DFT results

Al2 Ir1 Re2 [#139] (gap: HSE06) was studied in Meep, on PBEsol, where its mask-induced best-focus difference between two pitches equals 6.3 nm and its contrast for dense lines and spaces on the mask equals 94.6 %.
Rb2PbTe2 [Ibam] was studied in r²SCAN, where its hole conductivity effective mass (directional harmonic mean) equals 1.639 m0.